Calculations on substitutional beryllium on the boron site in SrB5C2N2H3 in Pc with r2SCAN, against HSE06's band edges yield a defect's donor level, below the conduction-band bottom of 1.97 eV, a defect's deepest level, from the nearer band edge of 1.11 eV and a defect's acceptor level, above the valence-band top of 1.11 eV.

With r2SCAN, against HSE06's band edges, we obtain for a nitrogen interstitial in wurtzstannite Cu2HgGeS4 a defect's donor level, below the conduction-band bottom of 0.75 eV, a defect's acceptor level, above the valence-band top of 1.12 eV and a defect's deepest level, from the nearer band edge of 0.44 eV.